Within optB88-vdW, orthorhombic Hf$_3$Zr (Pmm2, orthorhombic) is found to have a volume of the conventional unit cell of 89.40 Å³ and a number of formula units Z of 1.
Within PBEsol, cubic In$_3$GaSb$_4$ (Pm$\bar{3}$m, cubic) is found to have a volume of the conventional unit cell of 212.1 Å³, a number of formula units Z of 1 and a volume per atom of 26.52 Å³.
Within PET-MAD-S 1.6 (machine-learned potential), tetragonal Zn$_2$GaAl$_2$ (I4/mmm, tetragonal) is found to have a volume of the conventional unit cell (Z = 2) of 176.0 Å³.
tetragonal LaIr$_2$GaGe (P4/nmm, tetragonal) was studied in PBEsol, where its volume of the conventional unit cell (Z = 2) equals 183.7 Å³.
CuCo4InSe8 (F-43m) was studied in r2SCAN, where its volume of the conventional unit cell equals 1066 Å³ and its number of atoms in the cell equals 56.
Within BEEF-vdW, monoclinic tin sesquiselenide (C2/m, monoclinic) is found to have a volume of the conventional unit cell (Z = 2) of 285.3 Å³.
Within rev-vdW-DF2, LaAsSe4 (P-1) is found to have a volume of the conventional unit cell of 341.4 Å³ and a number of atoms in the cell of 12.
tetragonal Sc$_2$Co (I4/mcm, tetragonal) was studied in PBE, where its volume of the conventional unit cell (Z = 4) equals 223.6 Å³.
cubic Laves phase YRh$_2$ was studied in r²SCAN+rVV10, where its volume of the conventional unit cell equals 417.1 Å³ and its number of formula units Z equals 8.
Within HSE06, trigonal NbZr$_5$C$_6$ (P$\bar{3}$m1, trigonal) is found to have a volume of the conventional unit cell of 150.6 Å³, a number of atoms in the cell of 12 and a volume per atom of 12.55 Å³.
312 MAX phase Hf$_3$SnC$_2$ was studied in PBEsol, where its volume of the conventional unit cell (12 atoms) equals 184.5 Å³.
Within GFN1-xTB (tight binding), Ga2Al4NAs5 (P3m1) is found to have a volume of the conventional unit cell of 248.2 Å³, a number of atoms in the cell of 12 and a volume per atom of 20.69 Å³.
Pr2Te4O11 (C2/c) was studied in BLYP, where its volume of the conventional unit cell (68 atoms) equals 1192 Å³.
half-Heusler LaPdBi was studied in PBEsol, where its volume of the conventional unit cell (Z = 4) equals 320.4 Å³.
Within PET-OMAD-S (machine-learned potential), triclinic ordered In$_{1.25}$Ga$_{0.75}$O$_3$ (P1, triclinic) is found to have a volume of the conventional unit cell of 222.7 Å³ and a number of atoms in the cell of 20.
Within PET-OMat-S (machine-learned potential), cubic MoZn$_6$ (Fm$\bar{3}$m, cubic) is found to have a volume of the conventional unit cell of 459.8 Å³ and a number of formula units Z of 4.
Within r2SCAN, rhombohedral cesium azide (R$\bar{3}$m, rhombohedral) is found to have a volume of the conventional unit cell (hexagonal axes, Z = 3) of 333.7 Å³.
orthorhombic CsCdSbS$_3$ (Ama2, orthorhombic) was studied in r2SCAN, where its volume of the conventional unit cell equals 736.1 Å³, its number of formula units Z equals 4 and its volume per atom equals 30.67 Å³.
Within PET-OMat-S (machine-learned potential), tetragonal HfRh$_6$Ga (P4/mmm, tetragonal) is found to have a volume of the conventional unit cell (Z = 1) of 118.2 Å³.
Within r2SCAN, Li2BaSiSTe2Se (Cm) is found to have a volume of the conventional unit cell of 441.1 Å³ and a number of formula units Z of 2.
trigonal GaAl$_2$PAs$_2$ (P3m1, trigonal) was studied in PBEsol, where its volume of the conventional unit cell (6 atoms) equals 132.0 Å³.
tetragonal Mo$_2$Al$_3$ (I4/mmm, tetragonal) was studied in r2SCAN, where its volume of the conventional unit cell (10 atoms) equals 152.6 Å³.
rocksalt sodium fluoride was studied in r2SCAN, where its volume of the conventional unit cell (Z = 4) equals 96.20 Å³.
Within r2SCAN, cubic SrMg$_3$Rh (Pm$\bar{3}$m, cubic) is found to have a volume of the conventional unit cell (5 atoms) of 128.7 Å³ and a volume per atom of 25.74 Å³.
Within PET-OMat-S (machine-learned potential), tetragonal Ta$_4$Co$_8$Al$_3$Ag (I4/mmm, tetragonal) is found to have a volume of the conventional unit cell of 427.5 Å³ and a number of atoms in the cell of 32.
Within PBEsol, monoclinic TaNbMo$_2$ (C2/m, monoclinic) is found to have a volume of the conventional unit cell of 130.5 Å³ and a number of formula units Z of 2.
tetragonal Zr$_3$Fe$_2$Cu (P4/mmm, tetragonal) was studied in r2SCAN, where its volume of the conventional unit cell equals 97.42 Å³ and its number of atoms in the cell equals 6.
trigonal Hf$_2$TiN$_3$ (P$\bar{3}$m1, trigonal) was studied in r2SCAN, where its volume of the conventional unit cell equals 65.67 Å³ and its number of atoms in the cell equals 6.
Within HSE06, tetragonal Ti$_2$IrCuGe$_2$ (I$\bar{4}$2d, tetragonal) is found to have a volume of the conventional unit cell (Z = 4) of 394.1 Å³ and a volume per atom of 16.42 Å³.
tetragonal TiCo$_2$Al$_2$ (I4/mmm, tetragonal) was studied in MACE-MPA-0 (machine-learned potential) (remark: doubtful: it relaxed to a cell whose proportions differ from the given one's by over 8%), where its volume of the conventional unit cell (10 atoms) equals 134.8 Å³.
Within r2SCAN, delta-TaN (Fm-3m) is found to have a volume of the conventional unit cell (8 atoms) of 84.94 Å³.
orthorhombic Y$_2$MnCo$_2$ (Immm, orthorhombic) was studied in r2SCAN, where its volume of the conventional unit cell equals 188.3 Å³, its number of atoms in the cell equals 10 and its volume per atom equals 18.83 Å³.